Calculated properties

r2SCAN+rVV10 run on K6PdI4 (R-3c) finished: M_tot per f.u. = 0.00 μB
r2SCAN+rVV10 run on rhombohedral AgI3 (R-3m) finished: total magnetic moment = 0.00 μB per formula unit
DFT-PBEsol run on rhombohedral NpRh3 (R-3m) (remark: another spin order may be lower) finished: net magnetisation = 1.42 μB per formula unit
r2SCAN+rVV10 run on cubic Tl2Te (Fm-3m) finished: magnetic moment = 0.00 μB per formula unit